First-principles data

## tilasite (CaMg(AsO₄)F), missing arsenic atom, growth conditions most conducive to defect formation
r²SCAN with HSE06 band edges results
defect formation energy at the valence band maximum (q = +2): 1.06 eV
defect formation energy at the valence band maximum (q = +1): 3.23 eV
defect formation energy at the valence band maximum (q = 0): 6.23 eV
defect formation energy at the valence band maximum (q = -1): 9.82 eV
defect formation energy at the valence band maximum (q = -2): 13.89 eV

## SrRhNpO₆ in #163
r²SCAN shifted to the HSE06 gap results
static index of refraction (electronic only): 2.40
clamped-ion dielectric permittivity ε(∞): 5.75
RI at 589 nm: 2.93
birefringence in the long-wavelength limit: 0.481
birefringence Δn at 589 nm: 1.069
threshold energy for direct absorption of 1 per micrometer: 1.86 eV

## LaLuPS in #160
DFT-PBEsol results
bulk modulus K: 91 GPa

## MgZn₂Te₃ in #9
r²SCAN+rVV10 results
bulk modulus K: 47 GPa

## MgAgCl3 in R-3
r²SCAN+D3(BJ) results
heat of formation: -1.58 eV/atom

## Li₇Sn₃ in #11
DFT (r2SCAN) results
ratio of absorption cross-section to particle volume for a small sphere suspended in water at wavelengths of 400 to 700 nm: 11 μm²/μm³
ratio of absorption cross-section to particle volume for a small sphere suspended in water at wavelengths of 700 to 1350 nm: 7.0 μm²/μm³

## Fe₃Pt₅ in #72
DFT (r2SCAN) results
calculated band gap with SOC: 0.00 eV

## BaTiSeS₂ in #20
DFT (r2SCAN) results
interband threshold energy E_ib: 0.50 eV
percentage of solar radiation absorbed by an opaque slab: 69 %
visible light transmittance of a 10 nm film: 48 %
bandwidth of hyperbolic dispersion: 0.00 eV
average interband ε₂ between 800 and 2500 nm: 5.0

## GdIr₃Pt₂ in #191
DFT-PBEsol results
remark: without LO-TO splitting
highest-frequency Γ mode without LO–TO splitting: 233 cm^-1

## MgRhCuSn in F-43m
DFT-PBEsol results
lowest optical phonon frequency at Γ (imaginary shown as negative): 104.1 cm^-1

## Y₂Pt₃AgGe₄ in #115
DFT (r2SCAN) results
C11: 172 GPa
C12: 99.3 GPa
C13: 124 GPa
C33: 166 GPa
C44: 43.7 GPa
C66: 29.8 GPa

## Ba₂ZrNbO₆ in #225
DFT (LDA) results
mean density of states in a window of roughly ±0.2 eV centred on E_F: 0.205 states/eV per atom
VRH shear modulus G: 96.65 GPa
isotropic Young's modulus in the Voigt–Reuss–Hill (VRH) scheme: 247.3 GPa
elastic constant C11: 368.3 GPa
elastic constant C12: 95.85 GPa
elastic constant C44: 76.60 GPa

## Rh₂ZnSn in #225
DFT (r2SCAN) results
average volume per atom: 14.9 A^3/atom

## BaY₂Ge₃O₁₀ in #11
DFT (r2SCAN) results
distance between the nearest germanium and oxygen atoms: 1.73 Å
distance between the nearest yttrium and oxygen atoms: 2.22 Å
distance between the nearest barium and oxygen atoms: 2.69 Å

## Ca2ZrTiSi2O10 in P-1
DFT (r2SCAN) results
m*_DOS (electrons): 11 m0
effective density of states in the conduction band at 300 K: 8.9e+20 per cm³
spacing of the two lowest CBs: 0.33 eV
effective mass of a hole (m*_h): 3.5 m0
valence band DOS mass: 5.2 m0
valence band effective density of states N_v at 300 K: 3e+20 per cm³

## cadmium(II) sulfide (CdS) in #160, electrons as charge carriers
r²SCAN + spin-orbit coupling results
Seebeck coefficient at 600 K and a carrier concentration of 1e+18 cm⁻³: -354 μV/K
Seebeck coefficient at 600 K and a carrier concentration of 1e+19 cm⁻³: -170 μV/K
Seebeck coefficient at 600 K and a carrier concentration of 1e+20 cm⁻³: -54 μV/K

## C-type scandium(III) oxide, zirconium replacing scandium adjacent to a missing scandium atom
PBE0 results
remark: the host may rearrange around Zr_Sc–v_Sc(+2); the host may rearrange around v_Sc(+1)
binding energy for Zr_Sc⁺ + v_Sc⁺ ⇌ (Zr_Sc–v_Sc)²⁺ (energy cost of separating the pair): 0.17 eV

## WIr₂In in #123
DFT-PBEsol results
calculated E_gap: 0.00 eV

## Li₂MoO₃(TeO₃) in #14
optB86b-vdW results
heat of formation: -1.94 eV/atom

## BiCuVO₆ in #1
r²SCAN+rVV10 results
average volume per atom: 12.7 A^3/atom

## LaBeThN₃ in #11
DFT (r2SCAN) results
distance between the nearest beryllium and nitrogen atoms: 1.66 Å
distance between the nearest thorium and nitrogen atoms: 2.40 Å
distance between the nearest lanthanum and nitrogen atoms: 2.53 Å

## diindium triselenide (In₂Se₃) in #44, zirconium replacing indium
DD-RSH-CAM results
(+/0) charge transition level above the VBM: 1.44 eV
(+/0) charge transition level below the CBM: 0.01 eV

## BaCaCdP2 in Cmc21
r²SCAN+rVV10 results
c-axis hole effective mass: 0.48 m0
m_h* along a: 0.48 m0
effective mass of holes in the b direction: 0.92 m0

## Lu(SeO₃)Cl in #62
hybrid DFT (HSE06) results
clamped-ion dielectric permittivity ε(∞): 3.13
optical index n: 1.77
birefringence: 0.090
reflectance in the transparent region below the gap: 0.077
clamped-ion polarisability: 10.6 Å³ per formula unit